{"formula": "BaCa₂O₃ (barium calcium oxide)", "sg": "#71", "xc": "MACE-MPA-0 (machine-learned potential)", "unit cell volume [Å³]": 209.7, "number of atoms in the cell": 12}
{"formula": "NaRh2ZnSb", "sg": "I4/mmm", "xc": "r²SCAN+rVV10", "unit cell volume [Å³]": 359.8, "number of atoms in the cell": 20, "volume per atom [Å³]": 17.99}
{"formula": "K₃GaF₆ (potassium gallium fluoride)", "sg": "#225", "xc": "GGA-PBEsol", "unit cell volume (40 atoms) [Å³]": 666.9, "volume per atom [Å³]": 16.67}
{"formula": "WTaN₂ (tungsten tantalum nitride)", "sg": "#156", "xc": "r²SCAN+rVV10+SOC", "unit cell volume [Å³]": 49.17, "number of formula units Z": 1}
{"formula": "Pd₈Au₂Ge (palladium gold germanide)", "sg": "#123", "xc": "r²SCAN", "unit cell volume (Z = 1) [Å³]": 173.7}
{"formula": "BeCd₅S₂Te₄", "sg": "#156", "xc": "GGA-PBEsol", "unit cell volume [Å³]": 347.1, "number of atoms in the cell": 12, "volume per atom [Å³]": 28.92}
{"formula": "Mo₂WO₉ (molybdenum tungsten oxide)", "sg": "#164", "xc": "PET-OMAD-S (machine-learned potential)", "unit cell volume [Å³]": 164.2, "number of atoms in the cell": 12}
{"formula": "SrAg₂SnS₃Se", "sg": "#1", "xc": "r²SCAN", "unit cell volume [Å³]": 198.7, "number of formula units Z": 1, "volume per atom [Å³]": 24.84}